Calculated properties

## monoclinic Al3Mo [C2/m, no. 12]
r2SCAN results
shear modulus: 107 GPa
Young's modulus: 259 GPa
Poisson ratio: 0.21
density: 4.91 g/cm³
hydrostatic bulk modulus: 147 GPa
universal anisotropy index: 0.33

## cubic MoWVNb [F-43m, no. 216]
r2SCAN results
shear modulus: 67.1 GPa
Young's modulus: 184 GPa
Poisson ratio: 0.37
density: 11.3 g/cm³
hydrostatic bulk modulus: 238 GPa
universal anisotropy index: 0.92